First-principles data

Compound & Space group & Case & Functional & Remark & Result \\
\hline
Sc2SbO & Pmmn & 121Sb Mössbauer parameters & r²SCAN & - & Sb Mössbauer isomer shift with respect to InSb 1.61 mm/s; Sb quadrupole coupling constant -0.11 mm/s \\
intermetallic TiCo2Pd & P4/mmm & - & r²SCAN & - & formation energy -0.29 eV atom⁻¹ \\
intermetallic Sc6Zn2Ga & Immm & - & r²SCAN & - & Re ε_r at 633 nm wavelength -5.0; ε_2 at 633 nm 16 \\
Ba2YbReO6 & Fm-3m & - & r²SCAN & - & largest local spin moment inside an integration sphere 0.68 Bohr magnetons \\
intermetallic CeAu2In4 & Pnma & - & r²SCAN & - & density of states at the Fermi level with spin-orbit coupling 0.35 per eV per atom \\
Na5PoO6 & C2/m & - & r²SCAN & - & net spin magnetic moment including spin–orbit interaction 1.00 μB per formula unit \\
MgS/HgxZn1−xS (x = 0.4375) heterostructure grown on GaAs(110) & - & - & HSE06 + SOC & - & CBM of Hg0.4375Zn0.5625S relative to MgS -1.589 eV; VBM of MgS relative to Hg0.4375Zn0.5625S -1.250 eV; calculated E_g(MgS) 4.532 eV; calculated E_g(Hg0.4375Zn0.5625S) 1.693 eV \\
iron cobalt platinum boride Fe2CoPtB2 & Fmm2 & (110) surface plane, 3.7 Å thick film & GGA-PBEsol & - & γ_surf 2.37 J/m^2 \\
La3C2Br3 & C222_1 & - & r2SCAN+rVV10 & - & formation energy -1.51 eV atom⁻¹ \\
MoIr2Zn & P4/mmm & - & r²SCAN & - & bulk modulus B_0 265 GPa \\
Ag4TeO5 & I4/m & - & GGA-PBEsol & - & near-Fermi-level density of states (DOS, window half-width ≈ 0.2 eV) 0.263 states/eV per atom \\
K2Sc12Ge3PS11 & C2 & - & r²SCAN & - & average volume per atom 21.4 A^3/atom \\
cadmium mercury zinc telluride Cd2HgZnTe4 & P3m1 & - & GLLB-SC & - & hole conductivity effective mass (directional harmonic mean) 0.123 m₀ \\
intermetallic Zr2CuGa3 & Cm & - & r²SCAN & - & Re ε_r at 633 nm wavelength 6.0; ε_2 at 633 nm 19 \\
Zr2MnSi2 & P4/mbm & - & r²SCAN & - & local magnetic moment on Zr -0.19 Bohr magnetons; local magnetic moment on Mn 3.42 Bohr magnetons \\
intermetallic Fe7Pt & P4/mmm & - & GGA-PBEsol & doubtful & index of refraction n for 589 nm light 3.188; k (589 nm) 3.683; k (193 nm) 1.996 \\